Simulation summary

r2SCAN+rVV10 run on BaAlBi₂ (P4/nmm) finished: E_form = -0.52 eV per atom
r2SCAN run on chromium(411) surface (Im3̄m) finished: WF = 3.69 eV [lab value: Cr (Im-3m): work function = 4.4 eV (Richardson-Dushman fit, thermionic emission)]